Calculated properties

Crystal, Space group, Case, Functional, Remark, Result, expt.
barium gold arsenide BaAuAs, P63/mmc, -, r2SCAN + spin-orbit coupling, "The undoped crystal's own electrons and holes change the coefficient by 10 μV/K or more up to 10²⁰ per cm³ at 300 K, up to 10²⁰ at 600 K and up to 10²⁰ at 900 K, and the second set's often at heavier doping and lower temperature too. Those values, of which some even have their sign reversed, hang on the overlap, and on giving electrons and holes the same relaxation time. r2SCAN can close a real gap", intrinsic conductivity per unit relaxation time (σ/τ) at T = 300 K 18 ×10¹⁸ per Ω m s; intrinsic conductivity per unit relaxation time (σ/τ) at T = 600 K 21 ×10¹⁸ per Ω m s; intrinsic conductivity per unit relaxation time (σ/τ) at T = 900 K 25 ×10¹⁸ per Ω m s, -
intermetallic Y2Pt3, C2/m, -, DFT (r2SCAN), -, mean Y Bader volume 14.5 Å³; mean Pt Bader volume 24.3 Å³, -
zirconium copper germanide ZrCu2Ge2, I4/mmm, -, DFT (r2SCAN), -, Drude plasma energy ħΩ_p 4.22 eV; Fermi velocity vF (rms) 5.73 ×10⁵ m/s; ρ·λ 17.1 ×10⁻¹⁶ Ω m²; smallest intraband plasma frequency 4.03 eV; ħω_p (max) 4.57 eV; ρλ product along the best axis 13.8 ×10⁻¹⁶ Ω m², -
SrPdZn2Sn, Imm2, -, DFT (r2SCAN), -, N(EF) including spin-orbit coupling 0.37 per eV per atom, -
Cr2 Ge1 Te6, P-31m, -, r2SCAN+rVV10, -, density of states at the Fermi level 0.47 per eV per atom, -
Ag1 S4 Sb1 Sn1, Imma, holes, r2SCAN + spin-orbit coupling, "The undoped crystal's own electrons and holes change the coefficient by 10 μV/K or more up to 10²⁰ per cm³ at 300 K, up to 10²⁰ at 600 K and up to 10²¹ at 900 K, and the second set's often at heavier doping and lower temperature too. Those values, of which some even have their sign reversed, hang on the gap, and on giving electrons and holes the same relaxation time. r2SCAN usually makes a gap too narrow. HSE06 gives these bands a gap of 0.43 eV", thermopower at 900 K for a doping level of 1e+18 cm⁻³ -64 uV/K; thermopower at 900 K for a doping level of 1e+19 cm⁻³ -59 uV/K; thermopower at 900 K for a doping level of 1e+20 cm⁻³ 5 uV/K; thermopower at 900 K for a doping level of 1e+21 cm⁻³ 156 uV/K, -
strontium lanthanum ruthenium germanide SrLaRu2Ge2, P4mm, -, DFT (r2SCAN), -, c-axis resistivity–mean free path product 19.75 10⁻¹⁶ Ω m², -
gallium thorium nitride GaTh2N2, P4/nmm, "neutral Ga vacancy (V_Ga), Ga-rich chemical potentials", DFT (LDA), -, energy of formation 0.75 eV, -
zinc-blende AlSb, -, structure relaxed with r2SCAN+rVV10, HISS, -, calculated band gap 1.97 eV, "band gap 1.58 eV (zincblende, 300 K)"
monoclinic HfO2, P21/c, complex of a N-for-O substitution and a Ta-for-Hf substitution (N_O–Ta_Hf), hybrid DFT (HSE06), -, metastable (1+/0) thermodynamic transition level above the valence band edge 1.24 eV; metastable (1+/0) thermodynamic transition level below the conduction band edge 4.45 eV, -
LiAuP2, C2/m, -, hybrid DFT (HSE06), -, calculated minimum direct energy gap 2.106 eV, -
"rhombohedral PdCoO2 (01-12)/hexagonal AlN (0001)A Schottky contact, fit 2", -, -, r2SCAN+rVV10 with HSE06 band edges, this method failed a lab check: a barrier's change between two metals on one substrate, electron injection barrier 3.49 eV; hole injection barrier 2.16 eV, -
AgAsSe2, R-3m, -, vdW-DF2, -, heat of formation -0.06 eV atom⁻¹, "AgAsSe2 (phase not stated): formation enthalpy -54.4 kJ/mol (298 K, EMF)"
intermetallic RhNiCuGa, F-43m, -, AM05, -, heat of formation -0.36 eV atom⁻¹, -
F1 O3 P1 Sn1, P21/c, -, r2SCAN+rVV10, -, Sn 5s orbital occupancy per atom 1.7; occupied Sn 5s band centre relative to the VBM -3.30 eV; Sn 5p orbital occupancy per atom 1.0; occupied Sn 5p band centre relative to the VBM -3.56 eV; P 3p orbital occupancy per atom 1.0; occupied P 3p band centre relative to the VBM -6.35 eV, -
ordered SnSe0.5S0.5, Pmc21, -, r2SCAN+rVV10, -, mean Sn Bader volume 23.5 Å³; mean Se Bader volume 29.4 Å³; mean S Bader volume 27.3 Å³, -
titanium nickel boride TiNi10B3, Fm-3m, -, DFT (r2SCAN), -, Ti-3d N(EF) per eV per Ti atom 0.54; Ni-3d N(EF) per eV per Ni atom 0.46; B-2p N(EF) per eV per B atom 0.20, -
Ba2TaSnO6, P4/mmm, +0.75% uniaxial strain along [110], hybrid DFT (HSE06), -, lowest zone-center optical phonon frequency (negative if imaginary) 60.65 cm^-1, -
intermetallic EuAu5Ga, I-4m2, -, DFT (r2SCAN), -, minimum Au–Ga interatomic distance 2.65 angstrom; dNN(Au–Au) 2.80 angstrom; minimum Eu–Au interatomic distance 3.10 angstrom, -
intermetallic La4Pd12Sn, Im-3m, -, DFT (r2SCAN), -, "optical dielectric constant (real part, 633 nm) 9.3; dielectric loss factor ε″ at 633 nm wavelength 16", -
intermetallic Ni3Zn2Al8, Cmmm, -, DFT (r2SCAN), -, interband ε2 averaged over 800–2500 nm 34, -
intermetallic SrCaMg2Au4, R-3m, -, DFT (r2SCAN), -, density of states at the Fermi level 0.42 per eV per atom, -
intermetallic Sc2FeTl4Sn2, I4/mmm, keeping the Sc2FeAl4Sn2 lattice, DFT (PBEsol), -, average DOS within approximately ±0.2 eV of the Fermi level 0.400 states/eV per atom; elastic tensor component C11 245.1 GPa; elastic tensor component C12 116.9 GPa; elastic tensor component C13 147.4 GPa; elastic tensor component C33 305.4 GPa; elastic tensor component C44 -103.9 GPa, -
clinopyroxene MgGeO3, C2/c, -, Boltzmann equation in r2SCAN, -, "relative coherence contribution to the lattice thermal conductivity at 300 K (BTE, r2SCAN) 3.92 %; ratio of largest to smallest principal lattice thermal conductivity at 300 K from the phonon Boltzmann equation at the r²SCAN level 1.83; κ_lat along the lowest-conductivity axis (T = 300 K, r²SCAN) 9.90 W/m-K; average phonon linewidth-to-frequency ratio at 300 K from the Boltzmann transport equation with r2SCAN 1.12 %; average κL at 300 K (BTE, r2SCAN) 12.72 W/m-K", -
C34H22N6O14Zn4, P-1, -, r2SCAN + spin-orbit coupling, -, "bandgap (r2SCAN, SOC included) 3.11 eV", -
mercury indium tin phosphide HgIn2SnP4, P-42m, -, r2SCAN+rVV10, -, volumetric mass density 5.53 g/cc; energy relative to competing phases 33 meV/atom; crystal binding energy relative to isolated atoms 3.12 eV atom⁻¹, -
Br6 Se4 Sr1, P-1, -, r2SCAN+rVV10, -, Bader partial charge averaged over Sr sites 1.59 e; Bader partial charge averaged over Se sites 0.31 e; Bader partial charge averaged over Br sites -0.47 e, -
intermetallic ZrVMn, Imma, -, DFT (r2SCAN), -, atomic volume 16.6 Å³ per atom, -
intermetallic MgCuAgAu, P4/nmm, -, DFT (r2SCAN), -, reflectance at 450 nm 47 %; reflectance at 550 nm 82 %; reflectance at 633 nm 88 %; reflectance at 650 nm 89 %, -
potassium zinc arsenide K4ZnAs2, R-3m, -, r2SCAN+rVV10, without LO-TO splitting, highest phonon wavenumber at q = 0 (without LO–TO splitting) 333 cm^-1, -
cesium lithium manganese bromide Cs2LiMnBr6, P-3m1, -, r2SCAN+U+rVV10, -, transport spin polarization Pt 100 %, -
Cd1 P1 S1 Se2, C2/m, -, r2SCAN+rVV10, -, me* along b 0.19 mₑ; electron effective mass along a direction 3° from [100] 0.20 mₑ; effective electron mass at 3° to the ab-plane normal 0.83 mₑ, -